- hexagonal TiCo6Ge6 (space group #191): PBE conventional cell volume (Z = 1) 169.3 Å³
- rhombohedral Ga5N2P2As (space group #160): LDA conventional cell volume (hexagonal axes) 493.3 Å³, number of atoms in the cell 30
- trigonal Cs4HgBi2 (space group #164): r2SCAN+rVV10 conventional cell volume (Z = 1) 340.8 Å³
- Ta7Rh6 (space group R-3m): r²SCAN conventional cell volume (hexagonal axes, 39 atoms) 625.4 Å³